Q: What does HSE12s give for AgTi₂ (No. 139) (uniaxial strain ε = -1% along [001])?
A: The lowest ω_opt(Γ) (< 0 if imaginary) is 131.4 cm^-1.

Q: What does DFT (PBEsol) give for Al₅CoNi₄ (No. 123)?
A: The lowest ω_opt(Γ) (< 0 if imaginary) is 102.1 cm^-1.

Task: estimate the WC result for Cs3F2Cl (P-3m1).
Answer: lowest ω_opt(Γ) (< 0 if imaginary) 41.47 cm^-1

Q: What does DFT (PBEsol) give for Cu₂AgSbS₄ (No. 121)?
A: The lowest ω_opt(Γ) (< 0 if imaginary) is 41.73 cm^-1.

Q: What does GAM give for Be2STe (I-42d) (+3.6% biaxial strain in the (001) plane)?
A: The lowest ω_opt(Γ) (< 0 if imaginary) is 121.2 cm^-1, the average high-frequency dielectric constant is 6.427, the polarization-averaged long-wavelength refractive index is 2.535 and the optical anisotropy Δn (n_e − n_o) is -0.051.

Q: What does r2SCAN meta-GGA give for BaCdAl (I4/mmm)?
A: The lowest ω_opt(Γ) (< 0 if imaginary) is 68.10 cm^-1.

Q: What does GFN1-xTB (tight binding) give for MoV₄C₄ (No. 87)?
A: The lowest ω_opt(Γ) (< 0 if imaginary) is 140.2 cm^-1.

Q: What does r2SCAN+rVV10 give for V₂S₃Te (No. 156) (at the lattice parameters of Ge₂S₃Te)?
A: The lowest ω_opt(Γ) (< 0 if imaginary) is -118.0 cm^-1.